compound  space group  case  method  electronic specific heat coefficient Cel/T [mJ/(mol K²)]  expt.
CNiV  P-62m  -  PBEsol+DMFT  12.573  -
FePd2Se2  Ibam  -  PBEsol+DMFT  9.045  -
NiPt2Se6  R-3  -  PBEsol+DMFT  12.384  -
B6NbZr2  R-3m  in the NbW2B6 lattice  PBEsol+DMFT  3.933  -
LiNi2  P-3m1  -  PBEsol+DMFT  39.63  -
Al2OTi6  -  slab model of the (0001) surface, around 9 Å in thickness, indices relative to the ordered structure's axes, outermost Ti exchanged for Zr  PBEsol+DMFT  26.973  -
NbNi  P4/mmm  -  PBEsol+DMFT  5.624  -
Co4Zn  I4/m  (110) surface, 7.8 Å film  PBEsol+DMFT  145.40  -
Co3SnY3  Cmcm  -  PBEsol+DMFT  25.802  -
PtV2Ge4  R-3m  -  PBEsol+DMFT  31.990  -
B2CoFe  P2_1/m  P21/m-ordered, unlike-pair fraction 60%  PBEsol+DMFT  19.268  -
GePtSiTi2  Pmc2_1  -  PBEsol+DMFT  11.305  -
AlB2-type B2Cr  P6/mmm  -  PBEsol+DMFT  13.320  Sommerfeld coefficient 13.59 mJ/(mol K²)
CrB-type NbB  Cmcm  -1% uniaxial strain along [100]  PBEsol+DMFT  1.296  unstrained NbB (Cmcm): Sommerfeld coefficient 1.39 mJ/(mol K²) (traces of Nb3B2)
PdSn  P6/mmm  -  PBEsol+DMFT  2.756  -
Co8Ga  I4/mmm  (001) slab, 5.2 Å thick  PBEsol+DMFT  270.18  -
Ge2Nb3  P4/mbm  (100) slab, 3.4 Å thick  PBEsol+DMFT  16.595  -
NiBiNO  P4/nmm  at 12 GPa  PBEsol+DMFT  2.268  -
CrIr3  P6_3/mmc  +0.75% [0001] uniaxial strain  PBEsol+DMFT  10.364  -
N4Sc3Ti  P2/c  -  PBEsol+DMFT  3.864  -
AlAuNiZr  P-3m1  -  PBEsol+DMFT  5.736  -
InLaPdPt  P6_3mc  -  PBEsol+DMFT  5.084  -
Li4Rh2AlGa  P-4m2  -  PBEsol+DMFT  6.280  -
Ge2V  P6_222  (0001) plane strained biaxially by -2%  PBEsol+DMFT  8.253  -
Co4Cu3  I4/mmm  -  PBEsol+DMFT  95.62  -
Fe3VZr2  P6_3/mmc  -  PBEsol+DMFT  50.160  -
CrP4V3  Pm  -  PBEsol+DMFT  12.568  -
InNbSn  Cmcm  -  PBEsol+DMFT  3.057  -
GeRuSi2Y  Fmm2  -  PBEsol+DMFT  4.755  -
Ru2WZn  Fm-3m  under 10 GPa pressure  PBEsol+DMFT  1.388  -
Sc2FeRu3C2P2  Cm  -0.8% biaxial strain in the (100) plane  PBEsol+DMFT  10.50  -
Cd2WNbN4  P-6m2  at 10 GPa  PBEsol+DMFT  10.320  -